Simulation summary

r2SCAN+rVV10 predicts that C18H17ClO2S [P-1] has an absolute value of the nuclear quadrupole coupling constant of chlorine of 68.3 MHz and a position of the highest-frequency peak in the chlorine NQR spectrum of 34.2 MHz.

DFT-r2SCAN predicts that N3Sb12SnTiZr19 [Cm] has a magnetic moment of 0.00 μB/atom.

DFT-r2SCAN predicts that Li5MgAu6 [P2/m] has a Fermi-level DOS projected onto Au 5d orbitals (per eV per Au atom) of 0.046.

DFT-r2SCAN predicts that CoScSi [P4/nmm] has a formation energy per atom of -0.74 eV atom⁻¹.

HSE06+BSE gives CN4Si2 [Aea2] (+2.4% uniaxial strain along [100], other dimensions held) a ground-state direct-exciton binding energy of 1.610 eV, an energy of the first bright exciton of 5.358 eV and a n at 589 nm including e–h interaction of 1.900.

r2SCAN+U gives CoGaNbO6 [P2/c] a density of 5.50 g/cm³ and a formation energy ΔE_cp relative to the most competing phases of 85 meV/atom.

a learned potential, on a structure that the potential relaxed and DFT didn't predicts that Gd2O5Zr [C2/c] has an equilibrium volume V_0 from ML force field relaxation only (no DFT relaxation) of 13.85 Å³/atom, a formation energy from a machine-learning potential on its own relaxed structure without DFT relaxation of -3.772 eV atom⁻¹ and a MLIP energy above competing phases (MLIP-relaxed structure, no DFT relaxation) of 62 meV/atom.

r2SCAN+rVV10 predicts that Ag2HgPbS3Se [Cm] has a cell volume per atom of 25.8 Å³/atom.

DFT-r2SCAN predicts that PdSn4Sr2Zn3 [P-4m2] has an optical dielectric constant (real part, 633 nm) of 2.1 and an imaginary part of the dielectric constant at a wavelength of 633 nm of 16.

r2SCAN+rVV10 predicts that a film of Pm-3n Nb3Au (100) on Fd-3m C (100) has a shortest nearest-neighbour distance across the interface of 2.36 Å and an interface dipole Δ of -1.38 eV.

DFT-PBEsol predicts that the (110) surface of SrSc4Ni5 [P4/mmm] (4.5 Å film) has a vacuum work function of 2.94 eV.

DFT-r2SCAN predicts that a (11-22) slab of GeO6SrTe [P312] (top layer O, then 2 O) has an energy of filled surface states above the top of the valence band of 0.86 eV, an onset of empty surface states below the bulk CB edge of 0.50 eV and a mean tensile surface stress (τ_11 + τ_22)/2 of 0.9 N/m.